Simulation summary

formula  symmetry  functional  remark  result
SrPrCuTe3  #63  r2SCAN+rVV10  -  volume of the conventional unit cell (Z = 4) 744.0 Å³
CsTa2O5(OH)  Cc  r2SCAN  -  conventional cell volume (40 atoms) 593.6 Å³
BaCu2Se2  #139  PBE  -  cell volume V (Z = 2) 220.7 Å³; volume per atom 22.07 Å³
CsYSiO4  P21/m  r2SCAN  -  conventional cell volume 240.9 Å³; number of formula units Z 2
TaW7  C2/m  r2SCAN  -  unit-cell volume 257.8 Å³; number of formula units Z 2
calcium fluoride hydride  #216  PET-MAD-S 1.6 (machine-learned potential)  -  unit cell volume 159.2 Å³; number of atoms in the cell 12; volume per atom 13.27 Å³
K2ZnZrS4  #10  r2SCAN  -  volume of the unit cell 182.7 Å³; number of formula units Z 1
RbMnP2Se7  #1  r2SCAN+rVV10  -  unit cell volume (Z = 1) 297.8 Å³
TaV2Al3Si3  C2  PBE  -  volume of the conventional unit cell 261.4 Å³; number of formula units Z 2
RbTl3(TeO3)2  #150  HSE06  -  cell volume V (Z = 1) 274.9 Å³
Au3TaTe4  #111  MACE-MPA-0 (machine-learned potential)  doubtful: it relaxed to a cell whose proportions differ from the given one's by over 8%  cell volume 249.5 Å³; number of atoms in the cell 8
Ni4CuAl5  P4/mmm  r2SCAN  -  unit cell volume (10 atoms) 119.4 Å³